Formula & Space group & Functional & Result \\
\hline
Ga₄SSe₂Te & No. 156 & PET-MAD-S 1.6+D3(BJ) (machine-learned potential) & cell volume (8 atoms) 200.0 Å³; volume per atom 25.00 Å³ \\
NiSc₂Sn & No. 11 & DFT-r2SCAN & cell volume 156.6 Å³; number of formula units Z 2 \\
Y2FeGa3 & P63/mmc & DFT-r2SCAN & cell volume 224.9 Å³; number of formula units Z 2 \\
TiPt2Al & P4/mmm & HSE12 & cell volume 58.33 Å³; number of atoms in the cell 4 \\
TaCr5 & Cmmm & DFT-r2SCAN & cell volume 148.9 Å³; number of formula units Z 2 \\
BiLi₂SbTe₄ & No. 10 & SevenNet-0 (machine-learned potential) & cell volume 234.6 Å³; number of atoms in the cell 8; volume per atom 29.32 Å³ \\
Zr2GeSiO8 & P3 & DFT-PBEsol & cell volume 287.8 Å³; number of atoms in the cell 12 \\
LuO(OH) & Pca21 & DFT-HSE06 & cell volume (Z = 4) 162.9 Å³ \\
La₂Mn₁₀Ni & No. 139 & DFT-PBE & cell volume (26 atoms) 417.0 Å³ \\
OsF₆ (osmium hexafluoride) & No. 148 & rVV10 & cell volume (hexagonal axes) 286.7 Å³; number of atoms in the cell 21; volume per atom 13.65 Å³ \\
Mn2GaN & P63/mmc & DFT-PBEsol & cell volume (8 atoms) 85.12 Å³ \\
B₂N₂SnZr₄ & No. 186 & DFT-PBEsol & cell volume 241.4 Å³; number of atoms in the cell 18 \\
CuNiTaW & No. 47 & r2SCAN+rVV10 & cell volume (Z = 1) 54.91 Å³ \\
Cr₂MoSi₆ & No. 139 & DFT-r2SCAN & cell volume 220.1 Å³; number of formula units Z 2 \\
CsNaSb₂Sn₂ & No. 164 & SevenNet-l3i5 (machine-learned potential) & cell volume (6 atoms) 224.4 Å³ \\
CuO₇Se₂ & No. 15 & r2SCAN+U+rVV10 & cell volume (40 atoms) 552.0 Å³ \\
La₂Pt₃Si & No. 166 & DFT-r2SCAN & cell volume (hexagonal axes) 350.6 Å³; number of formula units Z 3 \\
hcp Ta & P63/mmc & PET-MAD-S 1.6 (machine-learned potential) & cell volume 37.01 Å³; number of atoms in the cell 2 \\
Na₂PRb & No. 225 & MACE-MPA-0 (machine-learned potential) & cell volume 398.6 Å³; number of formula units Z 4 \\
CaF₅Ni & No. 71 & DFT-r2SCAN & cell volume 193.2 Å³; number of atoms in the cell 14 \\
MoTa₄W & No. 123 & DFT-r2SCAN & cell volume 103.1 Å³; number of atoms in the cell 6; volume per atom 17.18 Å³ \\
BaO₃Sb & No. 12 & DFT-r2SCAN & cell volume 304.2 Å³; number of atoms in the cell 20 \\
SrGa₂O₄ (strontium gallate) & No. 227 & DFT-r2SCAN & cell volume (56 atoms) 702.9 Å³; volume per atom 12.55 Å³ \\
Ca₄MgSe₂Te₃ & No. 12 & DFT-r2SCAN & cell volume 576.2 Å³; number of formula units Z 2 \\